DFT results

formula	space group	system	method	remark	result
chalcopyrite silver indium diselenide	#122	electron self-trapping	r2SCAN+rVV10	no self-trapped carrier was found	trapping energy 0.00 eV
Cd1 Se1 Te4 Zn4	#44	electron self-trapping	r2SCAN+rVV10	no self-trapped carrier was found	trapping energy 0.00 eV
magnesium orthosilicate	#227	small hole polaron	r2SCAN meta-GGA	-	trapping energy 0.84 eV; level above valence band 2.26 eV; distortion energy 1.42 eV; hopping barrier 0.08 eV
Ag2 F2 O6 Se2 Zr1	#64	electron self-trapping	r2SCAN meta-GGA	-	trapping energy 0.20 eV; level below conduction band 1.07 eV; distortion energy 0.87 eV
As1 Cd1 Ga1 S1	#160	small hole polaron	r2SCAN meta-GGA	no self-trapped carrier was found	trapping energy 0.00 eV
zinc blende beryllium telluride	-	small hole polaron	r2SCAN meta-GGA	no self-trapped carrier was found	trapping energy 0.00 eV
half-Heusler ScPtSb	-	small hole polaron	r2SCAN meta-GGA	no self-trapped carrier was found	trapping energy 0.00 eV
uranyl chloride	#62	electron self-trapping	r2SCAN meta-GGA	-	trapping energy 0.50 eV; level below conduction band 1.07 eV; distortion energy 0.57 eV; hopping barrier 0.12 eV
Sr4RhTaO8	Cmmm	self-trapped hole	r2SCAN meta-GGA	-	trapping energy 0.44 eV; level above valence band 1.13 eV; distortion energy 0.69 eV; hopping barrier 0.23 eV
1T-HfSe2	P-3m1	self-trapped electron	r2SCAN+rVV10	no self-trapped carrier was found	trapping energy 0.00 eV